DFT results

AlGaTeSe (P63mc) / r2SCAN+D4 / total magnetic moment 0.00 μB per formula unit
ZnMnNiY (R3m) / r2SCAN+SOC (remark: another spin order may be lower) / total magnetic moment 3.85 μB per formula unit